- Ba$_8$RhAs$_3$Br$_4$ (R-3m, no. 166): r2SCAN+rVV10 electron mass (in the ab plane) 1.3 m_e, electron mass (along c) 1.0 m_e
- Sc$_3$FeO (Pm-3m, no. 221), (111) in-plane biaxial strain of -1%: DFT (PBEsol) density of states within about 0.2 eV of the Fermi level 1.102 states/eV per atom, spin polarisation near the Fermi level 19.34 %, largest spin moment on one atom 2.135 μB, energy relative to the unstrained cell 2.031 meV/atom, mean in-plane stress, positive in tension -2.177 GPa
- delafossite-type CuNbN$_2$: hybrid DFT (HSE06) theoretical smallest direct gap 1.556 eV
- CaPd6Bi (P4/mmm): DFT (r2SCAN) volume 17.1 Å³/atom
- La4Pt2Zn3Ag3 (Fmm2): SCAN+rVV10 density of states within about 0.4 eV of the Fermi level 0.638 states/eV per atom
- CuF$_2$·2H$_2$O (C2/m, no. 12): r2SCAN+rVV10 distance to the next valence band of its spin 0.33 eV
- SiSe2 (P21/c), at 300 K: r2SCAN+rVV10 cubic forces at classical thermal displacements percent of harmonic 16, four phonon percent of heat carrying phonons scattering 10, tunnelling percent of conductivity 3
- NiIrF$_6$ (P-31c, no. 163): DFT (r2SCAN) magnetisation 0.37 T
- RbErSnTe$_3$ (P2$_1$/m, no. 11): r2SCAN+rVV10 electron mass (along b) 0.14 m_e, electron mass (at 3° from a) 1.0 m_e, electron mass (at 3° from the normal to the ab plane) 5.0 m_e
- strontium peroxide (Cmcm, no. 63), +2.25% uniaxial deformation along [001], cell otherwise fixed: G0W0+BSE binding energy of the lowest direct exciton 2.514 eV, refractive index at 589 nm with excitons 1.650
- TlSbBr$_6$ (C2/c, no. 15): r2SCAN+rVV10 energy above hull 8 meV/atom, cohesive energy 2.37 eV/atom, density 5.00 g/cm³, formation energy with spin-orbit coupling -0.587 eV/atom
- Zr6CuBi2 (P-62m): DFT (r2SCAN) plasma energy (a) 1.7 eV, plasma energy (c) 4.1 eV